crystal; symmetry; method; lowest Γ-point phonon frequency excluding acoustic modes (imaginary reported as negative) [1/cm]
Ti4S5Se3; Pm; r²SCAN+rVV10; -56.43